First-principles data

- monoclinic La₄Mg₇Si₆ (C2/m, #12): r²SCAN E_above_hull 8 meV atom⁻¹, E_coh per atom 3.79 eV/atom, N(EF) 0.35 per eV per atom, unrenormalized Sommerfeld coefficient γ0 13.9 mJ/(mol K²), density 3.73 g/cm³
- cubic MgRhSn (F4̄3m, #216): r²SCAN E_above_hull 46 meV atom⁻¹, E_coh per atom 3.94 eV/atom, N(EF) 0.54 per eV per atom, unrenormalized Sommerfeld coefficient γ0 3.81 mJ/(mol K²), density 6.79 g/cm³, SOC-corrected formation energy -0.467 eV/atom
- tetragonal FeZn₂ (I4₁/amd, #141): r²SCAN E_above_hull 23 meV atom⁻¹, E_coh per atom 2.54 eV/atom, N(EF) 0.39 per eV per atom, unrenormalized Sommerfeld coefficient γ0 2.76 mJ/(mol K²), density 7.96 g/cm³
- NiPd2Cu (P4/mmm): r²SCAN E_above_hull 31 meV atom⁻¹, E_coh per atom 4.23 eV/atom, N(EF) 0.79 per eV per atom, unrenormalized Sommerfeld coefficient γ0 7.48 mJ/(mol K²), density 10.61 g/cm³
- SrCa2Mg2 (P4/mbm): r²SCAN E_above_hull 68 meV atom⁻¹, N(EF) 0.86 per eV per atom, unrenormalized Sommerfeld coefficient γ0 10.10 mJ/(mol K²), density 2.04 g/cm³
- CaYGa2 (Fm-3m): r²SCAN E_above_hull 101 meV atom⁻¹, E_coh per atom 3.52 eV/atom, N(EF) 0.45 per eV per atom, unrenormalized Sommerfeld coefficient γ0 4.24 mJ/(mol K²), density 4.78 g/cm³
- tetragonal MnAu₆In₂ (P4₂/mnm, #136): r²SCAN E_above_hull 66 meV atom⁻¹, E_coh per atom 3.34 eV/atom, N(EF) 0.33 per eV per atom, unrenormalized Sommerfeld coefficient γ0 7.02 mJ/(mol K²), density 14.93 g/cm³, SOC-corrected formation energy -0.171 eV/atom
- tetragonal Sr₂Pt₃InAl₄ (P4̄m2, #115): r²SCAN E_above_hull 93 meV atom⁻¹, E_coh per atom 4.61 eV/atom, N(EF) 0.52 per eV per atom, unrenormalized Sommerfeld coefficient γ0 12.2 mJ/(mol K²), density 7.91 g/cm³, SOC-corrected formation energy -0.857 eV/atom
- Ti2GaN (R3m): r²SCAN E_above_hull 29 meV atom⁻¹, E_coh per atom 5.55 eV/atom, N(EF) 0.43 per eV per atom, unrenormalized Sommerfeld coefficient γ0 4.00 mJ/(mol K²), density 5.77 g/cm³; vs measured: Ti2GaN (hexagonal, P63/mmc): density 5.73 g/cm³ (from lattice parameters)
- hexagonal HfZrCTe (P6₃mc, #186): r²SCAN E_above_hull 64 meV atom⁻¹, E_coh per atom 6.48 eV/atom, N(EF) 0.19 per eV per atom, unrenormalized Sommerfeld coefficient γ0 1.80 mJ/(mol K²), density 9.49 g/cm³, SOC-corrected formation energy -0.993 eV/atom
- rhombohedral Sc₄S (R3̄m, #166): r²SCAN E_above_hull 63 meV atom⁻¹, E_coh per atom 4.60 eV/atom, N(EF) 0.71 per eV per atom, unrenormalized Sommerfeld coefficient γ0 8.35 mJ/(mol K²), density 3.08 g/cm³
- Zr4CoGe3 (Pm): r²SCAN E_above_hull 88 meV atom⁻¹, E_coh per atom 5.62 eV/atom, N(EF) 0.57 per eV per atom, unrenormalized Sommerfeld coefficient γ0 10.64 mJ/(mol K²), density 7.22 g/cm³
- monoclinic Hf₆RuIr₅ (P2/m, #10): r²SCAN E_above_hull 73 meV atom⁻¹, E_coh per atom 7.62 eV/atom, N(EF) 0.51 per eV per atom, unrenormalized Sommerfeld coefficient γ0 14.4 mJ/(mol K²), density 17.06 g/cm³, SOC-corrected formation energy -0.953 eV/atom
- tetragonal Sr₁₀FeRu₄O₂₀ (I4/m, #87): r²SCAN+U E_above_hull 0.0 meV atom⁻¹, N(EF) 0.10 per eV per atom, unrenormalized Sommerfeld coefficient γ0 8.1 mJ/(mol K²), density 5.72 g/cm³
- SrSi2 (P-3m1): r²SCAN E_above_hull 6 meV atom⁻¹, E_coh per atom 4.13 eV/atom, N(EF) 0.17 per eV per atom, unrenormalized Sommerfeld coefficient γ0 1.23 mJ/(mol K²), density 3.39 g/cm³; vs measured: SrSi2 (cubic, P4332): density 3.45 g/cm³ (about 1.5 wt% Ca impurity, X-ray density)
- rhombohedral La₃Pt₈Sn (R3m, #160): r²SCAN E_above_hull 46 meV atom⁻¹, E_coh per atom 6.05 eV/atom, N(EF) 0.55 per eV per atom, unrenormalized Sommerfeld coefficient γ0 15.5 mJ/(mol K²), density 14.62 g/cm³, SOC-corrected formation energy -0.971 eV/atom
- MgZnAl6 (Amm2): r²SCAN E_above_hull 57 meV atom⁻¹, E_coh per atom 3.07 eV/atom, N(EF) 0.36 per eV per atom, unrenormalized Sommerfeld coefficient γ0 6.80 mJ/(mol K²), density 3.17 g/cm³
- orthorhombic YCr₃Fe₉ (Imm2, #44): r²SCAN E_above_hull 96 meV atom⁻¹, E_coh per atom 4.26 eV/atom, N(EF) 0.43 per eV per atom, unrenormalized Sommerfeld coefficient γ0 13.3 mJ/(mol K²), density 7.02 g/cm³
- hexagonal Ti₄InGaC₂ (P6̄m2, #187): r²SCAN E_above_hull 4 meV atom⁻¹, E_coh per atom 5.72 eV/atom, N(EF) 0.30 per eV per atom, unrenormalized Sommerfeld coefficient γ0 5.68 mJ/(mol K²), density 5.80 g/cm³
- YFeNi2 (R-3m): r²SCAN E_above_hull 20 meV atom⁻¹, E_coh per atom 4.78 eV/atom, N(EF) 0.48 per eV per atom, unrenormalized Sommerfeld coefficient γ0 4.52 mJ/(mol K²), density 7.35 g/cm³
- hexagonal Ba₂AuZnGe₂ (P6̄m2, #187): r²SCAN E_above_hull 13 meV atom⁻¹, E_coh per atom 3.45 eV/atom, N(EF) 0.53 per eV per atom, unrenormalized Sommerfeld coefficient γ0 7.56 mJ/(mol K²), density 6.73 g/cm³, SOC-corrected formation energy -0.671 eV/atom
- Mg8PdSi2 (C2/m): r²SCAN E_above_hull 93 meV atom⁻¹, E_coh per atom 2.64 eV/atom, N(EF) 0.21 per eV per atom, unrenormalized Sommerfeld coefficient γ0 5.5 mJ/(mol K²), density 2.77 g/cm³
- tetragonal Fe₄Ni₁₅Cu (P4/mmm, #123): r²SCAN E_above_hull 8 meV atom⁻¹, E_coh per atom 4.71 eV/atom, N(EF) 0.62 per eV per atom, unrenormalized Sommerfeld coefficient γ0 29.2 mJ/(mol K²), density 8.97 g/cm³
- tetragonal TaW₂ (I4/mmm, #139): r²SCAN E_above_hull 0.0 meV atom⁻¹, E_coh per atom 8.08 eV/atom, N(EF) 0.38 per eV per atom, unrenormalized Sommerfeld coefficient γ0 2.73 mJ/(mol K²), density 18.43 g/cm³, SOC-corrected formation energy -0.115 eV/atom